Q: What does r2SCAN+rVV10 give for P-4m2 AlInP2(112) [zincblende (110)] on I-42d CuAlSe2(110), fit 2?
A: The work of separation is 1.56 J/m², the shortest distance across is 2.21 Å and the interface dipole is -0.18 eV.